First-principles data

When TiMnLu₂O₆ (P2₁/c, #14) is calculated with r2SCAN+U (remark: without scattering by spins), the a-axis lattice thermal conductivity κ_lat at 300 K (r2SCAN+U, phonon BTE) is 2.49 W/m·K, the b-axis κ_L at 300 K from the phonon BTE with r2SCAN+U is 2.07 W/m·K, the phonon thermal conductivity in the c direction at 300 K from the BTE with r2SCAN+U force constants is 2.25 W/m·K, the phonon thermal conductivity κ_ph in the direction where it is highest, from the Boltzmann equation with r2SCAN+U at 300 K is 2.49 W/m·K and the κ_l,avg (300 K, isotopically pure, BTE, r²SCAN+U) is 2.22 W/m·K.